Ni2PtAg3Bi6 (R-3); HSEsol; unit-cell volume (hexagonal axes) 804.4 Å³; number of atoms in the cell 36
BeCu2SnSe4 (I-4); SevenNet-0 (machine-learned potential); conventional cell volume (16 atoms) 352.8 Å³
Ag3In4 (I4/mmm); PET-OMat-S (machine-learned potential); cell volume V 307.9 Å³; number of atoms in the cell 14
CoNi (R-3m); r²SCAN; unit cell volume (hexagonal axes, 12 atoms) 127.2 Å³; volume per atom 10.60 Å³
YScIr (Pnma); r²SCAN; cell volume V (12 atoms) 263.6 Å³; volume per atom 21.97 Å³
tetragonal barium acetylide (I4/mmm); r²SCAN; volume of the conventional unit cell (Z = 2) 141.7 Å³
Zn4SeTe3 (I-42m); r²SCAN; cell volume 431.9 Å³; number of formula units Z 2
RuCoNiAl3 (P4mm); MS-B86bl; unit cell volume (Z = 1) 73.65 Å³; volume per atom 12.28 Å³
La2CoHfO6 (P4/mmm); PBEsol; volume of the unit cell (Z = 1) 123.8 Å³
HfSnS4 (P3m1); MACE-MPA-0+D3(BJ) (machine-learned potential); unit cell volume (6 atoms) 131.2 Å³
Ti2TaBi (P4/mmm); r²SCAN; unit cell volume (4 atoms) 75.21 Å³
Mg4CdHg5Te10 (C2); PET-MAD-S 1.6 (machine-learned potential); cell volume V (40 atoms) 1389 Å³; volume per atom 34.73 Å³
Mg4NiRh6As6 (P42/mmc); r²SCAN; cell volume V 522.6 Å³; number of formula units Z 2
Hg6S2Se3Te (P3m1); r²SCAN+D4; unit cell volume 349.0 Å³; number of formula units Z 1
YNiRuGa2 (I-4m2); r²SCAN; unit cell volume (Z = 2) 169.7 Å³
SrY2Zn6 (P6/mmm); r²SCAN; conventional cell volume 191.1 Å³; number of formula units Z 1
ZrAu (Cmcm); vdW-DF2; volume of the unit cell 177.6 Å³; number of formula units Z 4
Tl2Cr2As2O7 (P1); PBE+U; conventional cell volume 267.0 Å³; number of formula units Z 1
La2RuPt3Ge4 (P-4m2); r²SCAN; unit cell volume 191.2 Å³; number of formula units Z 1; volume per atom 19.12 Å³
ZrTi3C4 (I4/mmm); r²SCAN; cell volume V 174.9 Å³; number of formula units Z 2; volume per atom 10.93 Å³
zinc-blende GaP (F-43m); GFN1-xTB (tight binding); conventional cell volume (Z = 4) 180.2 Å³
MgLaCu2 (P63/mmc); LDA; volume of the unit cell 154.2 Å³; number of formula units Z 2
GeCrTe3 (R-3); SevenNet-l3i5+D3(BJ) (machine-learned potential); unit cell volume (hexagonal axes, 30 atoms) 809.8 Å³; volume per atom 26.99 Å³
HfS2 (Fd-3m); PET-MAD-S 1.6 (machine-learned potential); cell volume V (Z = 16) 1111 Å³